| formula | space group | case | functional | remark | surface formation energy [J m-2] |
|---|---|---|---|---|---|
| Hf2Si | Pnma, #62 | (0 1 2) surface plane | r2SCAN | - | 2.08 |
| W8Nb | R-3, #148 | (10-11) surface plane | r2SCAN | - | 3.81 |
| N6H24Rb3TlMg9RuF30 | P1, #1 | (-1 1 1) surface plane | r2SCAN | may be polar | 0.68 |
| beta-FeP4 | - | (1 3 1) surface plane, outermost layer P, subsurface P and Fe | r2SCAN | - | 1.14 |
| SnMgAsP | I212121, #24 | (0 1 2) surface plane | r2SCAN | - | 0.75 |
| InZn2AgS4 | I-42m, #121 | (0 0 1) surface plane, outermost layer a half layer of Zn, subsurface 2 S | r2SCAN | - | 0.63 |
| wolframite-type NbScO4 | P2/c, #13 | (1 1 -1) surface plane | r2SCAN | - | 1.06 |
| Cr5Si | Cmmm, #65 | (1 3 1) surface plane | r2SCAN | - | 2.23 |
| Ni6Ca2P5 | I4/mmm, #139 | (1 0 7) surface plane, non-spin-polarized | r2SCAN | - | 0.97 |
| Pt3Al | P4/mbm | (100) surface | r2SCAN | - | 2.15 |
| AlTa4C3 MAX phase | - | (10-10) surface plane, outermost layer Al (out of Ta4Al), subsurface 4 Ta (out of Ta4Al) and 6 C | r2SCAN | - | 2.35 |
| HfSb | P213, #198 | (2 1 0) surface plane | PBEsol | - | 1.47 |
| YOsBeB | Pna21 | (100) surface | r2SCAN | - | 2.31 |
| MoZr2HfC4 | R3m, #160 | (11-20) surface plane, 4.8 Å thick layer | N12 | doubtful: it includes the strain energy of another functional's geometry | 3.33 |
| Sn6SiO8 | F-43m, #216 | (3 3 1) surface plane | r2SCAN | - | 0.42 |
| SrZrTeO6 | P312 | (11-22) surface | r2SCAN | - | 0.98 |